Computed values

We ran r²SCAN on CsKVF$_2$Br$_4$ in I$\bar{4}$m2, no. 119 and found that its E$_{form}$ is -2.15 eV/atom.
We ran r²SCAN on Pd$_2$PtAgB in P4/mmm, no. 123 and found that its density of states at the Fermi energy including spin-orbit interaction is 0.10 per eV per atom.